Simulation summary

Sb4Te2Se (R-3m), temperature: 300
functional: Boltzmann equation in r2SCAN+rVV10
mean width of the phonons, as a share of their frequency, in r2SCAN with dispersion forces at 300 K: 2.7 %
share of the lattice thermal conductivity that is tunnelling between modes at 300 K by the Boltzmann equation in r2SCAN: 8.76 %